First-principles data

- K2NiF4-type Ba2RuO4: r²SCAN (remark: the magnetic order is undecided) net magnetic moment 2.04 μB per formula unit
- tetragonal Li3AuC4 [I4/mmm, #139]: r²SCAN net magnetic moment 0.00 μB per formula unit
- hexagonal Gd2Co2I [P63/mmc, #194]: r²SCAN (remark: the magnetic order is undecided) net magnetic moment 0.00 μB per formula unit
- orthorhombic CuSeO4 [C2221, #20]: r²SCAN net magnetic moment 1.00 μB per formula unit
- PbGd2S4 [I-42d]: HSE net magnetic moment 0.00 μB per formula unit
- FeRuRh4 [Pmmm]: r²SCAN net magnetic moment 0.00 μB per formula unit
- triclinic Lu16Cu15NbO48 [P-1, #2]: r2SCAN+U (remark: the magnetic order is undecided) net magnetic moment 2.00 μB per formula unit
- triclinic HfO(CO3) [P-1, #2]: r2SCAN+rVV10 net magnetic moment 0.00 μB per formula unit
- tetragonal UNiSb2 [P4/nmm, #129]: r2SCAN+SOC (remark: not the ground state) net magnetic moment 1.88 μB per formula unit
- tetragonal Co2Al3 [I4/mmm, #139]: LDA (remark: other calculations of this phase find no net moment) net magnetic moment 0.97 μB per formula unit
- rhombohedral Sr2Ga4Al2O11 [R-3c, #167]: r2SCANh net magnetic moment 0.00 μB per formula unit
- Ir6Ge [R-3]: r²SCAN net magnetic moment 0.00 μB per formula unit
- MgZnTiO4 [P4122]: r²SCAN net magnetic moment 0.00 μB per formula unit
- CuAl2O4 [Fd-3m]: GGA-PBE net magnetic moment 1.00 μB per formula unit
- rhombohedral BaTi(BO3)2 [R-3m, #166]: r2SCAN+rVV10 net magnetic moment 0.00 μB per formula unit
- trigonal CoAg3Au3In5 [P3m1, #156]: r²SCAN (remark: doubtful: the run may have ended in a false, metastable or unconverged electronic or spin state; another spin order may be lower) net magnetic moment 2.01 μB per formula unit
- orthorhombic Zn3(AsO4)(BO3) [Pna21, #33]: r²SCAN net magnetic moment 0.00 μB per formula unit
- orthorhombic Hf2FeIr3 [Cmmm, #65]: GGA-PBEsol (remark: another spin order may be lower) net magnetic moment 2.09 μB per formula unit
- hexagonal Ta2Mn3Si [P63/mmc, #194]: r²SCAN net magnetic moment 0.00 μB per formula unit
- triclinic C16H17CuNO4S [P-1, #2]: r2SCAN+rVV10 net magnetic moment 0.00 μB per formula unit
- tetragonal NbIn5Al [P4/mmm, #123]: r²SCAN net magnetic moment 0.00 μB per formula unit
- triclinic C8H6O4S2 [P-1, #2]: r2SCAN+D4 net magnetic moment 0.00 μB per formula unit
- orthorhombic Sr2CuPdCl8 [Fmmm, #69]: PBEsol+SOC (remark: not the ground state) net magnetic moment 1.00 μB per formula unit
- tetragonal TiIn [P4/mmm, #123]: r²SCAN net magnetic moment 0.00 μB per formula unit